NiWO4 [P2/c] / revPBE+D3 (remark: D3 may have made this false) / cell volume 128.5 Å³ / number of formula units Z 2